formula, symmetry, functional, spin magnetisation [T]
TaFe4Co, F-43m, r2SCAN + spin-orbit coupling, 1.58
Ni4Zn, I4/m, r2SCAN + spin-orbit coupling, 0.45
V2Ni3Rh3, Pmmm, r2SCAN + spin-orbit coupling, 0.07
Co2Ga, Pnma, r2SCAN + spin-orbit coupling, 0.99
TiNi7, P-6m2, r2SCAN + spin-orbit coupling, 0.33
LiTi2Cl6, C2/m, r2SCAN + spin-orbit coupling, 0.18
CoNi4Pt3, C2/m, r2SCAN + spin-orbit coupling, 0.69
CsCr(NH3)6(ClO4)2Cl2, R-3, r2SCAN + spin-orbit coupling, 0.09
MgFeRh4Al2, P4/mmm, r2SCAN + spin-orbit coupling, 0.48
CrMn5Co6, Immm, r2SCAN + spin-orbit coupling, 1.86
Ba2HfVS6, Fm-3m, r2SCAN + spin-orbit coupling, 0.05
AgCr4SnSe8, F-43m, r2SCAN + spin-orbit coupling, 0.43
CrTiF6, C2/m, r2SCAN + spin-orbit coupling, 0.44
Mg6Co2In, Immm, r2SCAN + spin-orbit coupling, 0.17
MnRh4Ir, Cmmm, r2SCAN + spin-orbit coupling, 0.28
LaZr2Fe9, R-3m, r2SCAN + spin-orbit coupling, 1.19